DFT results

Formula	Space group	System	Theory	Remark	Result
monoclinic Ba7Bi4O	C2/m, no. 12	positive charge carriers (holes)	r2SCAN+SOC	The undoped crystal's own electrons and holes change the coefficient by 10 μV/K or more up to 10¹⁸ per cm³ at 600 K and up to 10¹⁹ at 900 K, and the second set's often at heavier doping and lower temperature too. Those values, of which some even have their sign reversed, hang on the gap, and on giving electrons and holes the same relaxation time. r2SCAN usually makes a gap too narrow. HSE06 gives these bands a gap of 1.09 eV	Seebeck coefficient α for a doping density of 1e+18/cm³ at 600 K 683 μV K⁻¹; Seebeck coefficient α for a doping density of 1e+19/cm³ at 600 K 495 μV K⁻¹; Seebeck coefficient α for a doping density of 1e+20/cm³ at 600 K 297 μV K⁻¹; Seebeck coefficient α for a doping density of 1e+21/cm³ at 600 K 93 μV K⁻¹
cubic LaAlO3 (110)/rhombohedral ZnSnF6 (01-12)	-	-	r2SCAN+rVV10 with HSE06 band edges	-	valence band offset ΔEv (positive if lower in ZnSnF6) 3.05 eV; conduction band offset ΔEc (positive if lower in ZnSnF6) 1.60 eV
orthorhombic Cu5Au6As	Immm, no. 71	-	r2SCAN meta-GGA	-	R at λ = 450 nm 56 %; R at λ = 550 nm 64 %; R at λ = 633 nm 68 %; R at λ = 650 nm 69 %
tetragonal TiTaMoGa	P4mm, no. 99	-	r2SCAN meta-GGA	-	zz component of the Ga electric-field-gradient tensor in its principal axis system -3.42 ×10²¹ V/m²; Ga-site field-gradient asymmetry parameter 0.00; unsigned quadrupole coupling constant (QCC) of Ga 14.1 MHz; frequency of the uppermost Ga NQR line 7.07 MHz
monoclinic Mn5O8	C2/m, no. 12	-	PBEsol+DMFT at 600 K	-	relative DMFT spectral weight of the magnetic ions at the poorer gap edge (taken as 0 for no gap or a gap set by a wide band) 55 %
cubic V6IrSb	Pm-3, no. 200	-	r2SCAN meta-GGA	-	zz component of the V electric-field-gradient tensor in its principal axis system 3.80 ×10²¹ V/m²; V-site field-gradient asymmetry parameter 0.27; unsigned quadrupole coupling constant (QCC) of V 4.78 MHz; frequency of the uppermost V NQR line 1.02 MHz; zz component of the Ir electric-field-gradient tensor in its principal axis system 0.00 ×10²¹ V/m²; zz component of the Sb electric-field-gradient tensor in its principal axis system 0.00 ×10²¹ V/m²
rhombohedral NbCo	R-3m, no. 166	-	r2SCAN meta-GGA	-	intraband plasma frequency 2.08 eV; RMS Fermi velocity 1.62 ×10⁵ m/s; electrical resistivity times electron MFP 20.4 ×10⁻¹⁶ Ω m²; smallest intraband plasma frequency 1.53 eV; largest intraband plasma frequency 2.30 eV; ρλ along the most favorable axis 17.1 ×10⁻¹⁶ Ω m²
tetragonal Mg5Rh2AgIn2	P4/mbm, no. 127	-	r2SCAN meta-GGA	-	ε1 at 633 nm -13; imaginary permittivity ε″ at 633 nm 19